First-principles data

* hexagonal NF3 in P63mc: BSE on r2SCAN linear dichroism at the F 1s absorption edge 2.84 Mb, BSE depth of the lowest-energy F K-edge XAS peak below the CBM 8.5 eV